Computed values

* B2AsP (Cm, #8): optB86b-vdW cell volume (16 atoms) 204.2 Å³